Computed values

rock salt GaN was studied in LDA, where its unit-cell volume (Z = 4) equals 74.38 Å³.
Within EAM (force field), NiAgAl2 (R3m) is found to have a unit-cell volume (hexagonal axes, Z = 3) of 186.1 Å³.
Within SevenNet-0 (machine-learned potential), GeBi2STe3 (Imm2) is found to have a unit-cell volume of 459.3 Å³ and a number of atoms in the cell of 14.
Within PET-OMat-S (machine-learned potential), Ru2Ni3Ag (P4/mmm) is found to have a unit-cell volume (6 atoms) of 77.53 Å³.
SnV₅ (Cmmm) was studied in MACE-MPA-0 (machine-learned potential), where its unit-cell volume equals 176.2 Å³, its number of formula units Z equals 2 and its volume per atom equals 14.68 Å³.
Within r²SCAN, Al₂C₇N₂Si₇ (Pmn2₁) is found to have a unit-cell volume (Z = 2) of 373.0 Å³.
Within r²SCAN, Co₃GaGe₃ (F222) is found to have a unit-cell volume of 767.2 Å³, a number of atoms in the cell of 56 and a volume per atom of 13.70 Å³.
Within LDA, KNaRbSb (P6₃mc) is found to have a unit-cell volume (8 atoms) of 288.6 Å³ and a volume per atom of 36.07 Å³.